Computed values

PBEsol gives AgZr [R3̄m, #166] a volume of the conventional unit cell (hexagonal axes, 6 atoms) of 115.3 Å³.

PBEsol predicts that Ru₂Gd [Fd3̄m, #227] (remark: not the ground state) has a unit-cell volume of 416.7 Å³ and a number of formula units Z of 8.

r2SCAN gives In2GaAl2As5 [C2/m] a cell volume of 405.9 Å³ and a number of formula units Z of 2.

PET-OMAD-S (machine-learned potential) gives Ag₂BaSe₂ [I4/mmm, #139] a unit-cell volume (10 atoms) of 238.9 Å³.